Calculated properties

SrIrO3 (space group C2/c) by r²SCAN -> intensity reflection coefficient at 450 nm 15 %, intensity reflection coefficient at 550 nm 11 %, intensity reflection coefficient at 633 nm 14 %, intensity reflection coefficient at 650 nm 20 %